Li3ScTi4Co2Ni3Ge5 in C2, temperature: 600, doping: 21 by r2SCAN with spin-orbit coupling → inertial (conductivity) effective mass at 10²¹ electrons/cm³ and 600 K 2.84 m_0, maximum n-type power factor at 600 K (τ = 10 fs) 22.2 μW/(cm K²), peak thermoelectric power factor (PF) for electrons along the most favorable axis at 600 K with a constant relaxation time of 10 fs 40.3 μW/(cm K²), hole conductivity effective mass at p = 10²¹ cm⁻³ and 600 K 3.69 m_0, p-type PF_max (600 K, τ = 10 fs) 41.9 μW/(cm K²), doping-optimized p-type power factor along the most favorable axis at 600 K for a 10 fs scattering time 44.2 μW/(cm K²)